With HSE, we obtain for the Ti 2p3/2 core level of C49 TiSi2 (Cmcm) a binding energy from the Fermi level of 453.88 eV.
With r²SCAN, we obtain for the XPS Co 2p signal of CoGa3 (#136) (reference: CoTe2, in space group 164) a binding energy from the Fermi level of 778.52 eV, a binding energy shift of 0.46 eV, an initial state part of the shift of 0.53 eV and a screening part of the shift of -0.06 eV.
With r²SCAN, we obtain for the XPS Ga 2p signal of Ga4Ni3 (#230) (reference: gallium, in space group 64) a binding energy from the Fermi level of 1116.53 eV, a binding energy shift of 0.13 eV, an initial state part of the shift of 0.02 eV and a screening part of the shift of 0.11 eV.
With r²SCAN, we obtain for the XPS In 3d signal of Cs9InO4 (#140) (reference: indium, in space group 139) a binding energy from the Fermi level of 444.15 eV, a binding energy shift of 0.25 eV, an initial state part of the shift of -0.86 eV and a screening part of the shift of 1.11 eV.